| formula | space group | system | functional | lowest zone-centre optic mode frequency (negative when imaginary) [cm⁻¹] |
|---|---|---|---|---|
| monoclinic Al8P5Sb3 | Pm | +1.5% biaxial strain parallel to (010) | MACE-MPA-0+D3(BJ) (machine-learned potential) | 48.38 |